Calculated properties

formula & space group & theory & largest lasting moment of a d shell in the paramagnet [μB] & largest instantaneous moment of a d shell [μB] \\
\hline
ZnMoN2 & P63mc & PBEsol+DMFT & 0.000 & 1.658 \\